When cubic CdSe(100)/orthorhombic Sb2Se3(100) is calculated with r2SCAN+rVV10, the W_sep is 0.27 J/m², the minimum distance across the interface d_min is 2.87 angstrom and the interfacial dipole energy is 0.48 eV.

We ran r2SCAN on In4PN2Sb [I-4] and found that its optical reflectivity at a wavelength of 589 nm is 35.95 %, its n at 589 nm is 3.502, its extinction coefficient κ (λ = 589 nm) is 1.266, its n at 193 nm is 1.645 and its extinction coefficient κ (λ = 193 nm) is 2.086.

We ran r2SCAN on Ti5Sn3 [P6_3/mcm, no. 193] and found that its transport spin polarisation P_t (negative for minority spin) is 0.00 %, its min. plasma freq. over all directions is 1.77 eV, its maximum directional plasma frequency ω_p,max is 2.58 eV, its bulk resistivity times mean free path, ρ_0λ is 26.8 10⁻¹⁶ Ω m², its best-axis resistivity scaling figure of merit ρ_0 × λ is 18.9 10⁻¹⁶ Ω m² and its ρ × λ (worst-case axis) is 33.8 10⁻¹⁶ Ω m².

We ran GFN1-xTB (tight binding) on V3C2N [C2/m, no. 12] and found that its largest normal-mode wavenumber at the simulation cell's Brillouin-zone center is 518.8 cm⁻¹.

We ran r2SCAN on the (001) surface plane of ScNiSi3 [Cmmm, no. 65] (ScSi termination above NiSi2 and, on the other side, NiSi2 termination above ScSi) and found that its γ_avg is 1.82 J/m² and its mean direction-averaged surface stress (tensile positive) is 1.1 N/m.

When Fr2PtF6 [P-3m1] is calculated with r2SCAN, the m_h (∥ ab) is 27 m₀ and the effective hole mass along the crystallographic c axis is 14 m₀.

We ran r2SCAN+U on PrCrTeO6 [P-31c, no. 163] (T/K = 600) and found that its wavenumber below which vibrational modes carry 50% of the heat current is 75 cm⁻¹ and its wavenumber below which vibrational modes carry 90% of the heat current is 318 cm⁻¹.

When Hf5Ge4 [Pnma, no. 62] (T/K = 300) is calculated with r2SCAN (remark: metallic, and in good metals electrons carry most of the heat; the lattice part leaves out scattering by electrons, so may be too high), the phonon thermal conductivity is 3.5 W/(m·K), the κ_lat without phonon-isotope scattering is 3.5 W/(m·K), the κ_ph with boundary scattering for 100 nm grains is 2.2 W/(m·K), the lattice component of thermal diffusivity is 1.6 mm²/s, the C_V per unit volume is 2.12 MJ/(m³ K) and the heat-capacity-weighted mean anharmonic linewidth relative to frequency (%) is 0.79.

When Pm-3m ScPt3(110) on R-3m KErTe2(10-14) is calculated with r2SCAN+rVV10 (remark: this method failed a lab check: work of separation), the W_sep is 1.85 J/m².

When Sc4Ni2Zn [R-3m, no. 166] is calculated with r2SCAN, the second-order elastic constant C11 is 117 GPa, the second-order elastic constant C12 is 83.9 GPa, the second-order elastic constant C13 is 62.0 GPa, the second-order elastic constant C33 is 124 GPa, the second-order elastic constant C44 is 47.2 GPa and the second-order elastic constant C14 is 8.4 GPa.

When K2LiIrF6 [Fm-3m, no. 225] is calculated with r2SCAN, the bulk modulus divided by modulus of rigidity is 2.29, the compressional wave velocity is 4.24 km/s, the transverse wave speed c_T is 2.23 km/s, the average speed of sound is 2.50 km/s, the θ_Debye is 315 K and the κ_L,min is 0.87 W/(m·K).

We ran r2SCAN+rVV10 on hexagonal Mg(0001)/rhombohedral NiBr2(0001) and found that its minimum distance across the interface d_min is 3.42 angstrom and its interfacial dipole energy is -1.03 eV.

When the Mössbauer signal from 121Sb nuclei in BaAu2SbAs [P2_1/m, no. 11] is calculated with r2SCAN+rVV10, the chemical isomer shift of antimony with respect to InSb is 0.22 mm/s, the eQV_zz(Sb) is 2.93 mm/s, the principal component of the electric field gradient at the antimony site is -6.69 ×10²¹ V/m² and the asymmetry parameter η of the Sb EFG tensor is 0.62.

When Ba3P3O10Br [P2_12_12_1, no. 19] is calculated with r2SCAN, the average Bader volume of Ba is 24.8 Å³, the average Bader volume of P is 2.8 Å³, the average Bader volume of O is 16.1 Å³ and the average Bader volume of Br is 39.1 Å³.

We ran PBEsol on the (100) surface plane of tetragonal CsAuBr3 perovskite (3.8 Å thick) and found that its E_vac − E_CBM is 5.2 eV.

We ran r2SCAN on Ca2TaPt3Ge4 [P-4m2, no. 115] and found that its hyperbolic bandwidth is 0.00 eV and its mean imaginary dielectric constant ε₂ due to interband transitions at wavelengths of 800 to 2500 nm is 29.

We ran r2SCAN on AgBi2RuO6 [R3, no. 146] (T/K = 300) and found that its wavenumber below which vibrational modes carry 50% of the heat current is 32 cm⁻¹ and its wavenumber below which vibrational modes carry 90% of the heat current is 222 cm⁻¹.

When Hf4ZrPd [P4/mmm, no. 123] is calculated with r2SCAN, the N(E_F) with SOC is 0.93 per eV per atom.

When ScRuRhSb [F-43m] is calculated with r2SCAN, the Ru spin moment magnitude (with SOC) is 0.61 μ_B, the Rh spin moment magnitude (with SOC) is 0.46 μ_B and the total spin magnetic moment with spin-orbit coupling is 1.00 μB per formula unit.

We ran r2SCAN+rVV10 on amorphous germanium-tellurium-sulfur (35 at.% Ge, 15 at.% Te and 50 at.% S) (remark: a learned potential made the glass; this method failed its lab check; its conductivities tend to be low) and found that its thermal conductivity (Allen-Feldman, 100 K) is 0.155 W/(m·K), its thermal conductivity (Allen-Feldman, 150 K) is 0.171 W/(m·K), its thermal conductivity (Allen-Feldman, 200 K) is 0.179 W/(m·K), its thermal conductivity (Allen-Feldman, 250 K) is 0.184 W/(m·K), its thermal conductivity (Allen-Feldman, 400 K) is 0.190 W/(m·K) and its thermal conductivity (Allen-Feldman, 500 K) is 0.192 W/(m·K).

When BaRh2B2 [Fddd, no. 70] is calculated with r2SCAN, the mean imaginary dielectric constant ε₂ due to interband transitions at wavelengths of 800 to 2500 nm is 21.

We ran r2SCAN on Mn3B4 [Immm, no. 71] and found that its second-order elastic constant C44 is 177 GPa, its second-order elastic constant C55 is 198 GPa and its second-order elastic constant C66 is 186 GPa.

When YAl13N14 [C222, no. 21] is calculated with r2SCAN, the formation enthalpy is -1.5 eV per atom.

We ran r2SCAN on CaCu2F8 [I422, no. 97] and found that its E_hull is 75 meV/atom, its cohesive energy per atom is 3.83 eV per atom and its density ρ is 3.65 g/cm³.

We ran r2SCAN+rVV10 on Y4GaI5 [C2/m, no. 12] and found that its real part of the relative permittivity at 633 nm is 4.2 and its optical dielectric constant (imaginary part, 633 nm) is 6.3.

When TiCo2Al2 [I4/mmm, no. 139] (at a pressure of 6 GPa) is calculated with PBEsol+DMFT, the long-time d-shell moment in the paramagnet (maximum over sites) is 0.528 μ_B, the instantaneous d-shell moment (maximum over sites) is 1.659 μ_B and the quasi-particle mass in units of the bare band mass is 1.812.

When Sr3Lu(BO3)3 [R-3, no. 148] is calculated with r2SCAN, the valence-band separation E_v1 − E_v2 is 0.00 eV.

We ran r2SCAN on Zr2AuZn2 [P4/mbm, no. 127] and found that its volume-normalised absorption cross-section of a small spherical particle in water over 400–700 nm is 16 μm²/μm³ and its volume-normalised absorption cross-section of a small spherical particle in water over 700–1350 nm is 5.7 μm²/μm³.

When TaCr3Ga2C2 [P3m1, no. 156] is calculated with r2SCAN + SOC, the anisotropy constant K is -1.41 MJ/m³, the magnetocrystalline anisotropy (MCA) is -0.29 meV per magnetic atom and the spin magnetisation is 0.17 T.

When the SiGe/HfO1.22N0.52 interface is calculated with r2SCAN with hybrid band edges (remark: a learned potential made the glass; this method failed its lab check), the electron barrier height is 1.677 eV and the hole barrier height is 1.75 eV.

When a cubic Pt(100)/orthorhombic AlGaN2(100) [wurtzite (11-20)] Schottky contact, fit 4 is calculated with r2SCAN+rVV10 with HSE06 band edges (remark: this method failed a lab check: a barrier's change between two metals on one substrate), the barrier height Φ_Bn is 2.29 eV and the barrier height Φ_Bp is 2.10 eV.

When amorphous Si-La-Sr-Ti-O (cation ratio Si:La:Sr:Ti = 46:26:18:10) is calculated with HSE06 (remark: a learned potential made the glass), the calculated E_gap (incl. tail states) is 5.027 eV.